CdGaNO (Pca21, no. 29), Ga_Cd, in equilibrium with the phases into which the crystal would decompose
functional: r2SCAN with HSE06 band edges
formation energy E_f of the defect with charge +1 for a Fermi level at the top of the valence band: -1.71 eV
formation energy E_f of the defect with charge 0 for a Fermi level at the top of the valence band: -0.07 eV

Cr2GaV4 (R-3m, no. 166)
functional: r2SCAN
V_zz at the Cr nucleus: 1.24 ×10²¹ V/m²
EFG asymmetry parameter η at the Cr site: 0.00
magnitude of e²qQ/h at the Cr site: 4.49 MHz
highest ν_NQR(Cr): 2.24 MHz
V_zz at the Ga nucleus: 1.45 ×10²¹ V/m²
EFG asymmetry parameter η at the Ga site: 0.00

monoclinic potassium chlorostannate
functional: r2SCAN+rVV10
m_e*: 0.72 m₀

CuNb2O6 (copper(II) niobate) (C2/m, no. 12)
functional: r2SCAN+U
V_zz at the Cu nucleus: 16.1 ×10²¹ V/m²
EFG asymmetry parameter η at the Cu site: 0.52
magnitude of e²qQ/h at the Cu site: 85.5 MHz
highest ν_NQR(Cu): 44.6 MHz
V_zz at the Nb nucleus: 7.31 ×10²¹ V/m²
EFG asymmetry parameter η at the Nb site: 0.70

Cd6Se5SnTe2 (R3m, no. 160)
functional: r2SCAN
hole eff. mass (directional harmonic avg.): 0.937 m₀

Nd6WO12 (R-3), temperature: 300
functional: r2SCAN
highest principal lattice thermal conductivity (LTC) at room temperature from an r2SCAN phonon BTE calculation: 4.51 W/m·K
directionally averaged lattice thermal conductivity κ_l at room temperature for a monoisotopic composition (Peierls–Boltzmann equation, r2SCAN): 3.88 W/m·K
fractional four-phonon contribution to the inverse lifetime of heat-carrying phonons at room temperature from Boltzmann transport theory at the r2SCAN level: 6.9 %
Λ at κ_cum/κ_L = 0.5 (r2SCAN phonon BTE, 300 K): 40.5 nm
κ_ph,a (300 K, r2SCAN BTE): 3.54 W/m·K
κ_ph(300 K) parallel to b from the Peierls–Boltzmann equation at the r²SCAN level: 3.54 W/m·K

F6Mg2V (P42/mnm, no. 136)
functional: r2SCAN+U
average phonon frequency of the Mg atoms: 345 cm-1
average phonon frequency of the V atoms: 269 cm-1
average phonon frequency of the F atoms: 310 cm-1

eta-AuSn4 (Ccce, no. 68), Au 4f level, reference: gold, in space group 225
functional: r2SCAN
Fermi-referenced E_B: 85.07 eV
core-electron binding energy shift (ΔCEBE): 1.07 eV
initial-state contribution to the core-level shift: 1.17 eV
final-state contribution to the CLS: -0.09 eV

Co3(PO4)2·H2O (P21/c, no. 14)
functional: r2SCAN+U
elastic constant C44: 36.6 GPa
elastic constant C55: 30.5 GPa
elastic constant C66: 30.5 GPa
elastic constant C15: 4.4 GPa
elastic constant C25: 4.3 GPa
elastic constant C35: 5.4 GPa

MgPt6Sb (Fm-3m, no. 225)
functional: r2SCAN
PDOS(E_F) of platinum 5d orbitals per eV per atom of Pt: 0.70
PDOS(E_F) of antimony 5s orbitals per eV per atom of Sb: 0.016
PDOS(E_F) of antimony 5p orbitals per eV per atom of Sb: 0.15

K2NaAlP2 (Ibam)
functional: r2SCAN+rVV10
square root of the a-axis mean-square displacement of K at 298 K: 0.152 angstrom
root-mean-square displacement of potassium atoms along b at 298 K: 0.135 angstrom
rms displacement of K along c at 298 K: 0.145 angstrom
square root of the a-axis mean-square displacement of Na at 298 K: 0.112 angstrom
root-mean-square displacement of sodium atoms along b at 298 K: 0.146 angstrom
rms displacement of Na along c at 298 K: 0.116 angstrom

PbSrSc4O8 (P-31m)
functional: LAK
formation energy from the elements: -3.16 eV atom⁻¹